First-principles data

At the r²SCAN level, tetragonal ZrCoIn₅ (space group P4/mmm, No. 123) shows a unit cell volume (Z = 1) of 145.7 Å³. At the r²SCAN level, Ta3Ir4Zn (space group P4/mmm) shows a unit cell volume (Z = 1) of 122.6 Å³. According to r²SCAN, TaMoSe2S2 (space group P-6m2) has a cell volume V of 126.1 Å³ and a number of formula units Z of 1. According to r²SCAN, orthorhombic Ba₂Ac₂CuGa₃ (space group Pmm2, No. 25) has a unit cell volume of 254.5 Å³, a number of atoms in the cell of 8 and a volume per atom of 31.81 Å³. At the GGA-PBEsol level, hexagonal Ba₃Th₃MoSb₂ (space group P-62m, No. 189) shows a unit cell volume (Z = 1) of 299.7 Å³. According to HSE, CaB2Te4 (space group I4/m) has a unit cell volume of 397.5 Å³ and a number of formula units Z of 2. According to r²SCAN, rhombohedral NaLi₂GaF₆ (space group R3, No. 146) has a unit cell volume (hexagonal axes, Z = 3) of 314.7 Å³. At the GGA-PBEsol level, MgZnO2 (space group Cmmm) shows a cell volume of 198.2 Å³ and a number of formula units Z of 4. At the r2SCAN+U level, monoclinic Ni₉O₈F₂ (space group C2/m, No. 12) shows a conventional cell volume (Z = 2) of 367.8 Å³. According to SevenNet-0+D3(BJ) (machine-learned potential), MgCdZnO3 (space group Cm) has a unit cell volume (Z = 4) of 322.5 Å³. According to GGA-PBE, NbRu2Al (space group P4/mmm) has a cell volume V of 59.71 Å³, a number of atoms in the cell of 4 and a volume per atom of 14.93 Å³. At the GGA-PBE level, monoclinic VBO₃ (space group C2/c, No. 15) shows a volume of the conventional unit cell (40 atoms) of 335.6 Å³. According to r²SCAN, orthorhombic La₂Ge₂VN₅ (space group Cmc2₁, No. 36) has a unit cell volume of 680.0 Å³ and a number of formula units Z of 4. According to WC, Si4GeC3 (space group P-43m) has a unit cell volume of 102.6 Å³ and a number of formula units Z of 1. According to r2SCAN+rVV10, monoclinic CuTe₂Cl (space group P2₁, No. 4) has a cell volume V of 224.4 Å³ and a number of atoms in the cell of 8. At the GGA-PBE level, rhombohedral AlGaN₂ (space group R-3m, No. 166) shows a volume of the unit cell (hexagonal axes) of 109.2 Å³ and a number of formula units Z of 3. According to PW91, tetragonal LiAg₃ (space group I4/mmm, No. 139) has a unit cell volume of 135.5 Å³ and a number of formula units Z of 2. At the PET-OMAD-S (machine-learned potential) level, In3Al2N2P3 (space group Imm2) shows a unit-cell volume (20 atoms) of 377.6 Å³ and a volume per atom of 18.88 Å³. According to r²SCAN, monoclinic SrCaCd₄P₄ (space group C2/m, No. 12) has a unit-cell volume of 464.7 Å³ and a number of formula units Z of 2. According to HSE, cubic RbCaRhF₆ (space group F-43m, No. 216) has a volume of the conventional unit cell (Z = 4) of 521.6 Å³. According to r²SCAN, tetragonal Ti₂CoCu (space group P4/mmm, No. 123) has a cell volume V of 55.60 Å³, a number of atoms in the cell of 4 and a volume per atom of 13.90 Å³. At the GGA-PBE level, trigonal Ru₂PtNi (space group P3m1, No. 156) shows a unit cell volume of 54.73 Å³ and a number of formula units Z of 1. According to r²SCAN, orthorhombic Sc₃CuC₄ (space group Immm, No. 71) has a cell volume of 183.4 Å³ and a number of atoms in the cell of 16. According to GGA-PBEsol, orthorhombic Mn₂RhB₂ (space group Cmmm, No. 65) has a unit cell volume (Z = 2) of 93.02 Å³.